Simulation summary

When a Li interstitial defect (Liᵢ) in rubidium palladium fluoride (Rb₂PdF₆) [Fm3̄m] (growth conditions giving the lowest defect formation energy) is calculated with r²SCAN with HSE06 band edges (remark: further charges may be stable; Its formation energy is below zero at every Fermi level, so either the crystal takes up this defect in bulk, or a competing phase that would limit it isn't listed), the formation energy E_f of the defect with charge +1 for a Fermi level at the top of the valence band is -3.00 eV and the formation energy E_f of the defect with charge 0 for a Fermi level at the top of the valence band is -0.62 eV.